Computed values

1. CaRh2GaP (I4mm): r²SCAN reflection dip wavelength λ_dip 430 nm, dip reflectance 40 %
2. Ba5Au2O2 (C2/m): r²SCAN+rVV10 reflection dip wavelength λ_dip 450 nm, dip reflectance 7 %
3. cubic ZrCoRhSn (F-43m, no. 216): r²SCAN reflection dip wavelength λ_dip 420 nm, dip reflectance 46 %
4. tetragonal SrNiAlSi2 (I-4m2, no. 119): r²SCAN reflection dip wavelength λ_dip 460 nm, dip reflectance 42 %
5. tetragonal MgAu8 (I4/mmm, no. 139): r²SCAN reflection dip wavelength λ_dip 440 nm, dip reflectance 42 %
6. tetragonal MoCr2PtN (P4/mmm, no. 123): r²SCAN reflection dip wavelength λ_dip 400 nm, dip reflectance 48 %
7. orthorhombic Ba2PtS3 (Immm, no. 71): r²SCAN+rVV10 reflection dip wavelength λ_dip 460 nm, dip reflectance 18 %
8. ThCr2Si2-type BaRh2As2 (I4/mmm): r²SCAN reflection dip wavelength λ_dip 510 nm, dip reflectance 36 %
9. hexagonal Sc6FeS2 (P-62m, no. 189): r²SCAN reflection dip wavelength λ_dip 430 nm, dip reflectance 40 %